Calculated properties

barium aluminum niobate (Ba2AlNbO6) in Fm-3m (T = 600 K) was studied in r2SCAN, where its phonon frequency below which 50% of the heat is carried for a grain size of 100 nm equals 99 cm⁻¹ and its phonon frequency below which 90% of the heat is carried for a grain size of 100 nm equals 343 cm⁻¹.
barium hexagallate (BaGa12O19) in P63mc (T = 600 K) was studied in r2SCAN, where its phonon frequency below which 50% of the heat is carried for a grain size of 100 nm equals 93 cm⁻¹ and its phonon frequency below which 90% of the heat is carried for a grain size of 100 nm equals 262 cm⁻¹.
Within r2SCAN, Li3GdP2 in P-3m1 (T = 600 K) is found to have a phonon frequency below which 50% of the heat is carried for a grain size of 100 nm of 66 cm⁻¹ and a phonon frequency below which 90% of the heat is carried for a grain size of 100 nm of 229 cm⁻¹.
MgZrN2 in I41/amd (at 600 K) was studied in r2SCAN, where its phonon frequency below which 50% of the heat is carried for a grain size of 100 nm equals 121 cm⁻¹ and its phonon frequency below which 90% of the heat is carried for a grain size of 100 nm equals 429 cm⁻¹.
Within r2SCAN, HgPdP2O7 in C2/c (T = 300 K) is found to have a phonon frequency below which 50% of the heat is carried for a grain size of 100 nm of 57 cm⁻¹.
CaSn2N2 in R-3m (at 600 K) was studied in r²SCAN+rVV10, where its phonon frequency below which 50% of the heat is carried for a grain size of 100 nm equals 88 cm⁻¹ and its phonon frequency below which 90% of the heat is carried for a grain size of 100 nm equals 241 cm⁻¹.
BaDyCuTe3 in Cmcm (T = 600 K) was studied in r²SCAN+rVV10, where its phonon frequency below which 50% of the heat is carried for a grain size of 100 nm equals 38 cm⁻¹ and its phonon frequency below which 90% of the heat is carried for a grain size of 100 nm equals 94 cm⁻¹.
KHo2CuSe4 in Cmcm (at 600 K) was studied in r²SCAN+rVV10, where its phonon frequency below which 50% of the heat is carried for a grain size of 100 nm equals 42 cm⁻¹ and its phonon frequency below which 90% of the heat is carried for a grain size of 100 nm equals 93 cm⁻¹.